SCAN predicts that W2V2Ge3Si5 (Pm) has a volume of the unit cell (12 atoms) of 162.5 Å³ and a volume per atom of 13.54 Å³.
MS-B86bl gives Zr2InAl (P4/mmm) a volume of the unit cell of 82.42 Å³ and a number of formula units Z of 1.
HSE06 gives ordered Ga0.75Al0.25As0.25Sb0.5P0.25 (Pm) a volume of the unit cell (8 atoms) of 200.5 Å³ and a volume per atom of 25.06 Å³.
HSE06 predicts that FeB2O4 (C2/c) has a volume of the unit cell of 224.8 Å³ and a number of atoms in the cell of 28.
PBE+D3(BJ) gives MoSTe (R3m) a volume of the unit cell (hexagonal axes) of 181.2 Å³, a number of formula units Z of 3 and a volume per atom of 20.14 Å³.
PET-OMat-S+D3(BJ) (machine-learned potential) gives Au2CdSiSe4 (Pmn21) a volume of the unit cell of 394.4 Å³, a number of atoms in the cell of 16 and a volume per atom of 24.65 Å³.
r²SCAN predicts that BaCa2Ti2H14 (I4/mmm) has a volume of the unit cell (Z = 2) of 367.5 Å³.
r²SCAN predicts that CsZn4SnAs2 (P-6m2) has a volume of the unit cell (8 atoms) of 195.1 Å³.